Simulation summary

- Ti5NiSb3 [P63/mcm]: DFT (r2SCAN) unit cell volume (18 atoms) 312.1 Å³
- Sn3NbS2Se3 [P3m1]: optB88-vdW volume of the conventional unit cell (Z = 1) 224.4 Å³, volume per atom 24.93 Å³